Cu₂HgO₄ in I4₁/a, #88, Cu-site Cr
functional: r2SCAN with HSE06 band edges
remark: further charges may be stable
0–0 transition energy for electron capture starting from charge state +2: 0.97 eV
lattice relaxation energy for electron capture by the +2 charge state: 0.16 eV
average phonon energy for electron capture in charge state +2: 56 meV
HR factor S, lower limit (e⁻ capture, charge state +2): 2.9
peak emission energy E_em for electron capture at charge +2 (if radiative): 0.81 eV

KBePO4 in Pna21, N on O's site, site 4a at 0.25 0.04 0.23
functional: r2SCAN with HSE06 band edges
0–0 transition energy for electron capture starting from charge state 0: 4.04 eV
lattice relaxation energy for electron capture by the 0 charge state: 1.52 eV
average phonon energy for electron capture in charge state 0: 96 meV
HR factor S, lower limit (e⁻ capture, charge state 0): 15.7
peak emission energy E_em for electron capture at charge 0 (if radiative): 2.53 eV

ordered chalcopyrite ZnSnP₂, P self-interstitial
functional: r2SCAN with HSE06 band edges
0–0 transition energy for electron capture starting from charge state +1: 1.01 eV
lattice relaxation energy for electron capture by the +1 charge state: 0.97 eV

Na5Pr4Si4O16F in I-4, N on O's site, site 8g at 0.05 0.18 0.22
functional: r2SCAN with HSE06 band edges
0–0 transition energy for electron capture starting from charge state 0: 3.65 eV

Cd₄Te₃Se in P-43m, #215, Cd-site vanadium
functional: r2SCAN+rVV10 with HSE06 band edges
zero-phonon line (ZPL) for hole capture at q = 0: 0.80 eV
lattice relaxation energy for hole capture by the 0 charge state: 0.27 eV
average phonon energy for hole capture in charge state 0: 17 meV
lower bound on the electron–phonon coupling strength (Huang–Rhys S) for hole capture at defect charge 0: 15.7
ΔE_b (classical, nonradiative hole capture, q = 0): 0.27 eV
free-to-bound emission peak (radiative hole capture, initial q = 0): 0.53 eV

Ge₃SiO₈ in P3₂21, #154, O-site F, 6c site (0.19, 0.55, 0.92)
functional: r2SCAN with HSE06 band edges
zero-phonon line (ZPL) for hole capture at q = -1: 3.58 eV
lattice relaxation energy for hole capture by the -1 charge state: 1.93 eV
average phonon energy for hole capture in charge state -1: 37 meV
ΔE_b (classical, nonradiative hole capture, q = -1): 0.36 eV
free-to-bound emission peak (radiative hole capture, initial q = -1): 1.66 eV
full width at half maximum of the emission band at 300 K for hole capture at charge -1: 0.80 eV

Sr5V3O12F in P63/m, O vacancy, site 6h at 0.53 0.13 0.25
functional: r2SCAN with HSE06 band edges
remark: further charges may be stable
zero-phonon line (ZPL) for hole capture at q = +1: 3.59 eV
lattice relaxation energy for hole capture by the +1 charge state: 0.84 eV
average phonon energy for hole capture in charge state +1: 80 meV
lower bound on the electron–phonon coupling strength (Huang–Rhys S) for hole capture at defect charge +1: 10.6
ΔE_b (classical, nonradiative hole capture, q = +1): 2.25 eV
free-to-bound emission peak (radiative hole capture, initial q = +1): 2.75 eV

sellaite (MgF₂), Cu interstitial
functional: r2SCAN with HSE06 band edges
0–0 transition energy for electron capture starting from charge state +2: 6.10 eV
lattice relaxation energy for electron capture by the +2 charge state: 1.97 eV
average phonon energy for electron capture in charge state +2: 60 meV
HR factor S, lower limit (e⁻ capture, charge state +2): 32.8
classical electron capture barrier ΔE_b (initial charge +2): 2.17 eV
peak emission energy E_em for electron capture at charge +2 (if radiative): 4.14 eV

HfGeO4 in I41/a, Nb on Hf's site
functional: HSE06
zero-phonon line (ZPL) for hole capture at q = 0: 3.35 eV
lattice relaxation energy for hole capture by the 0 charge state: 0.87 eV
average phonon energy for hole capture in charge state 0: 73 meV
lower bound on the electron–phonon coupling strength (Huang–Rhys S) for hole capture at defect charge 0: 11.9
ΔE_b (classical, nonradiative hole capture, q = 0): 1.75 eV
free-to-bound emission peak (radiative hole capture, initial q = 0): 2.47 eV

cubic diamond (C), substitutional Te dopant
functional: r2SCAN with HSE06 band edges
zero-phonon line (ZPL) for hole capture at q = +1: 3.11 eV
lattice relaxation energy for hole capture by the +1 charge state: 0.55 eV
average phonon energy for hole capture in charge state +1: 90 meV
lower bound on the electron–phonon coupling strength (Huang–Rhys S) for hole capture at defect charge +1: 6.1
ΔE_b (classical, nonradiative hole capture, q = +1): 2.98 eV
free-to-bound emission peak (radiative hole capture, initial q = +1): 2.56 eV

Sr₄Hf₃SnO₁₂ in P-1, #2, Hf-site Al, site at 0 0 0, multiplicity 1, Wyckoff letter a
functional: r2SCAN with HSE06 band edges
remark: further charges may be stable
0–0 transition energy for electron capture starting from charge state 0: 4.81 eV
lattice relaxation energy for electron capture by the 0 charge state: 1.16 eV
average phonon energy for electron capture in charge state 0: 54 meV
HR factor S, lower limit (e⁻ capture, charge state 0): 21.4
classical electron capture barrier ΔE_b (initial charge 0): 2.87 eV
peak emission energy E_em for electron capture at charge 0 (if radiative): 3.65 eV

Y₄Si₂O₇S₃ in I4₁/amd, #141, O-site N, 8e site (0, 0.25, 0.15)
functional: r2SCAN with HSE06 band edges
remark: further charges may be stable
0–0 transition energy for electron capture starting from charge state 0: 2.61 eV
lattice relaxation energy for electron capture by the 0 charge state: 0.76 eV
average phonon energy for electron capture in charge state 0: 54 meV
HR factor S, lower limit (e⁻ capture, charge state 0): 13.9
classical electron capture barrier ΔE_b (initial charge 0): 1.14 eV
peak emission energy E_em for electron capture at charge 0 (if radiative): 1.86 eV

TlAlGeS₃ in P2₁/m, #11, Ge-site As
functional: r2SCAN with HSE06 band edges
zero-phonon line (ZPL) for hole capture at q = 0: 0.86 eV
lattice relaxation energy for hole capture by the 0 charge state: 0.58 eV
average phonon energy for hole capture in charge state 0: 22 meV
lower bound on the electron–phonon coupling strength (Huang–Rhys S) for hole capture at defect charge 0: 26.1
ΔE_b (classical, nonradiative hole capture, q = 0): 0.04 eV

SiSe₂ in I-42d, #122, missing Si atom
functional: r2SCAN+rVV10 with HSE06 band edges
remark: further charges may be stable
zero-phonon line (ZPL) for hole capture at q = -1: 1.83 eV
lattice relaxation energy for hole capture by the -1 charge state: 0.88 eV
average phonon energy for hole capture in charge state -1: 18 meV
lower bound on the electron–phonon coupling strength (Huang–Rhys S) for hole capture at defect charge -1: 48.3
ΔE_b (classical, nonradiative hole capture, q = -1): 0.25 eV
free-to-bound emission peak (radiative hole capture, initial q = -1): 0.94 eV

In(SeO₃)(OH) in P-1, #2, O-site F, site multiplicity 2, Wyckoff letter i, coordinates 0.35, 0.88, 0.31
functional: r2SCAN with HSE06 band edges
remark: further charges may be stable
zero-phonon line (ZPL) for hole capture at q = 0: 3.32 eV
lattice relaxation energy for hole capture by the 0 charge state: 1.80 eV
average phonon energy for hole capture in charge state 0: 48 meV
lower bound on the electron–phonon coupling strength (Huang–Rhys S) for hole capture at defect charge 0: 37.2
ΔE_b (classical, nonradiative hole capture, q = 0): 0.32 eV
free-to-bound emission peak (radiative hole capture, initial q = 0): 1.52 eV

baddeleyite-type TiO₂, Ti-site Si
functional: r2SCAN with HSE06 band edges
0–0 transition energy for electron capture starting from charge state +1: 3.07 eV
lattice relaxation energy for electron capture by the +1 charge state: 0.68 eV
average phonon energy for electron capture in charge state +1: 68 meV
HR factor S, lower limit (e⁻ capture, charge state +1): 10.0
classical electron capture barrier ΔE_b (initial charge +1): 2.10 eV
peak emission energy E_em for electron capture at charge +1 (if radiative): 2.39 eV

Ba2Zr7O16 in R-3, N on O's site, site 18f at 0.01 0.29 0.14
functional: r2SCAN with HSE06 band edges
remark: further charges may be stable
0–0 transition energy for electron capture starting from charge state 0: 3.63 eV
lattice relaxation energy for electron capture by the 0 charge state: 1.27 eV
average phonon energy for electron capture in charge state 0: 55 meV
HR factor S, lower limit (e⁻ capture, charge state 0): 22.8
classical electron capture barrier ΔE_b (initial charge 0): 1.11 eV
peak emission energy E_em for electron capture at charge 0 (if radiative): 2.37 eV

pyrope (Mg₃Al₂Si₃O₁₂), missing Al atom
functional: r2SCAN with HSE06 band edges
0–0 transition energy for electron capture starting from charge state -2: 4.43 eV
lattice relaxation energy for electron capture by the -2 charge state: 1.49 eV
average phonon energy for electron capture in charge state -2: 81 meV
HR factor S, lower limit (e⁻ capture, charge state -2): 18.3
classical electron capture barrier ΔE_b (initial charge -2): 1.45 eV
peak emission energy E_em for electron capture at charge -2 (if radiative): 2.94 eV

Ca2PdO4 in Pbam, Ca vacancy
functional: r2SCAN with HSE06 band edges
0–0 transition energy for electron capture starting from charge state -1: 1.47 eV
lattice relaxation energy for electron capture by the -1 charge state: 0.47 eV
average phonon energy for electron capture in charge state -1: 63 meV
HR factor S, lower limit (e⁻ capture, charge state -1): 7.4
classical electron capture barrier ΔE_b (initial charge -1): 0.54 eV
peak emission energy E_em for electron capture at charge -1 (if radiative): 1.00 eV

LaS2 in Pnma, N on S's site, site 4c at 0.1 0.25 0.66
functional: r2SCAN with HSE06 band edges
zero-phonon line (ZPL) for hole capture at q = -1: 1.04 eV
lattice relaxation energy for hole capture by the -1 charge state: 0.48 eV
average phonon energy for hole capture in charge state -1: 37 meV
lower bound on the electron–phonon coupling strength (Huang–Rhys S) for hole capture at defect charge -1: 12.8
ΔE_b (classical, nonradiative hole capture, q = -1): 0.17 eV
free-to-bound emission peak (radiative hole capture, initial q = -1): 0.57 eV

K₂GeSe₃ in P-1, #2, missing Ge atom
functional: r2SCAN+rVV10 with HSE06 band edges
0–0 transition energy for electron capture starting from charge state +1: 2.00 eV
lattice relaxation energy for electron capture by the +1 charge state: 0.71 eV
peak emission energy E_em for electron capture at charge +1 (if radiative): 1.28 eV
300 K emission peak width (FWHM) for capture of a CBM electron by the +1 charge state: 0.46 eV

Ca₉CdO₁₀ in C2/m, #12, missing O atom, Wyckoff position 8j (0.25, 0.1, 0.25)
functional: r2SCAN with HSE06 band edges
remark: further charges may be stable
0–0 transition energy for electron capture starting from charge state +2: 2.85 eV
lattice relaxation energy for electron capture by the +2 charge state: 0.75 eV
average phonon energy for electron capture in charge state +2: 49 meV
HR factor S, lower limit (e⁻ capture, charge state +2): 15.4
classical electron capture barrier ΔE_b (initial charge +2): 1.46 eV
peak emission energy E_em for electron capture at charge +2 (if radiative): 2.09 eV

SnB2O3F2 in P31m, N on O's site
functional: r2SCAN+rVV10 with HSE06 band edges
remark: further charges may be stable
0–0 transition energy for electron capture starting from charge state 0: 4.30 eV
lattice relaxation energy for electron capture by the 0 charge state: 1.09 eV
average phonon energy for electron capture in charge state 0: 85 meV
peak emission energy E_em for electron capture at charge 0 (if radiative): 3.20 eV
300 K emission peak width (FWHM) for capture of a CBM electron by the 0 charge state: 0.75 eV

Ga₃Al₂P₃S₃ in Pmm2, #25, S-site N, 2h site at (0.5, 0.34, 0.73)
functional: r2SCAN with HSE06 band edges
remark: further charges may be stable
0–0 transition energy for electron capture starting from charge state 0: 1.88 eV
lattice relaxation energy for electron capture by the 0 charge state: 0.66 eV
average phonon energy for electron capture in charge state 0: 40 meV
HR factor S, lower limit (e⁻ capture, charge state 0): 16.6
classical electron capture barrier ΔE_b (initial charge 0): 0.57 eV
peak emission energy E_em for electron capture at charge 0 (if radiative): 1.22 eV